{"formula": "Al18W2Mg3", "sg": "Fd-3m", "case": "(110) face, terminated by 3 Al over 2 Al and, on the other side, terminated by Mg2WAl4 over 3 Al", "xc": "r2SCAN", "mean surface excess energy per unit area [J m-2]": 1.30, "mean tensile surface stress averaged over in-plane directions [N/m]": 1.5}
{"formula": "Nb5Ba2O9", "sg": "P4/mmm", "case": "(101) face, terminated by a half layer of Nb2O2 over a half layer of O and BaNbO and, on the other side, terminated by a half layer of O over a half layer of Nb2O2, 2 O and BaNbO", "xc": "r2SCAN", "mean surface excess energy per unit area [J m-2]": 1.67, "mean tensile surface stress averaged over in-plane directions [N/m]": 1.6}